{"formula": "hexagonal InFeO3", "xc": "r2SCAN", "formation energy [eV per atom]": -1.76}
{"formula": "orthorhombic HfCrCuS4", "sg": "Imma, No. 74", "case": "(011) facet, terminated by a half layer of Cr, with Cu beneath", "xc": "r2SCAN", "WF [eV]": 4.95}
{"formula": "titanite-type CaGe2O5", "sg": "C2/c", "xc": "r2SCAN", "a-axis lattice constant [Å]": 6.558, "length of lattice vector b [Å]": 8.787, "lattice constant c [Å]": 6.887}
{"formula": "wurtzite ZnTe", "sg": "P63mc, No. 186", "case": "point defect Te_i, under the most favorable growth conditions for the defect", "xc": "r²SCAN+rVV10 with HSE06 band edges", "ΔE_f(q = +2) with the Fermi energy at the VBM [eV]": 2.39, "ΔE_f(q = +1) with the Fermi energy at the VBM [eV]": 2.25, "ΔE_f(q = 0) with the Fermi energy at the VBM [eV]": 2.60, "ΔE_f(q = -1) with the Fermi energy at the VBM [eV]": 4.89, "ΔE_f(q = -2) with the Fermi energy at the VBM [eV]": 6.85}
{"formula": "cubic ZrHfBa2O6", "sg": "Fm-3m, No. 225", "xc": "r2SCAN", "electric field gradient (EFG) V_zz at barium nuclei [×10²¹ V/m²]": 0.00, "electric field gradient (EFG) V_zz at hafnium nuclei [×10²¹ V/m²]": 0.00, "electric field gradient (EFG) V_zz at zirconium nuclei [×10²¹ V/m²]": 0.00, "electric field gradient (EFG) V_zz at oxygen nuclei [×10²¹ V/m²]": -0.63, "electric field gradient asymmetry η at the oxygen nucleus": 0.00, "abs(C_Q) for O [MHz]": 0.393}
{"formula": "orthorhombic NbSr2KO5", "sg": "Immm, No. 71", "xc": "r2SCAN", "volume per atom [Å^3/atom]": 15.8}
{"formula": "tetragonal V5NbSi2", "sg": "P-4m2, No. 115", "xc": "r2SCAN", "formation energy [eV per atom]": -0.46}
{"formula": "cubic Rh4Cu3CaO12", "sg": "Im-3, No. 204", "xc": "r2SCAN", "T_MF [K]": 63, "Curie-Weiss temperature θ_CW [K]": 63, "magnon bandwidth [meV]": 215}